DFT results

formula, symmetry, functional, min. optical phonon freq. at Γ (imag. as negative) [cm-1], direction-averaged CLTE at 300 K [×10⁻⁶ K⁻¹], heat-capacity-weighted average of the mode Grüneisen parameters at 300 K, heat capacity Cp at 300 K [J/(mol K)], S(298.15 K) [J/(mol K)]
Pd2AuIn, P4/mmm, PBEsol, 100.7, 12.59, 2.544, 100.00, 160.80
chalcopyrite CdSiSb2, -, r2SCAN, 39.12, 5.650, 0.681, 93.68, 154.60
AlAgHg2Te4, #121, PBEsol, 25.49, 4.973, 0.548, 193.04, 379.76
tetragonal SnP, -, PBEsol, 202.4, 9.173, 0.924, 47.62, 69.40